DFT results

At the r2SCAN level, tetragonal MgY5 (P4/mmm, No. 123) shows a volume of the conventional unit cell (Z = 1) of 189.1 Å³. According to optPBE-vdW, monoclinic GeLi2PbSSeTe2 (Cm, No. 8) has a volume of the conventional unit cell (Z = 2) of 436.9 Å³.